formula, symmetry, functional, electronic DOS at the Fermi energy [per eV per atom]
NbFeRhZn, F-43m, r2SCAN, 0.54
tetragonal Y2Fe3CoSi4, #115, r2SCAN, 0.49
monoclinic Ba6Pt3Sb, #11, r2SCAN, 0.50
hexagonal TmRhIn, #189, r2SCAN, 0.56
NbRh6Zn5, Cmmm, r2SCAN, 0.37
monoclinic Ni7Sn8, #10, r2SCAN, 0.35
tetragonal Sr2YMn3O8, #123, r2SCAN+U, 0.10
La2Pt3CuSb4, P-4m2, r2SCAN, 0.28